Simulation summary

According to PBEsol, the calcium magnesium arsenide CaMg2As2 (P-3m1) (at 4 GPa) has a long-wavelength refractive index (mean over directions) of 3.024.